Simulation summary

When trifluorosulfonium tetrafluoroborate (space group Cmc21) is calculated with r2SCAN+rVV10, the unit-cell volume is 530.3 Å³ and the number of formula units Z is 4.
We ran DFT-PBE on calcium carbide-I and found that its conventional cell volume (6 atoms) is 96.99 Å³.
When Bi2InTe3 (space group P-3m1) is calculated with r2SCAN+rVV10, the unit cell volume (Z = 1) is 196.3 Å³.
We ran DFT (r2SCAN) on FeNiPt4Ga2 (space group P4/mmm) and found that its cell volume is 113.0 Å³, its number of formula units Z is 1 and its volume per atom is 14.12 Å³.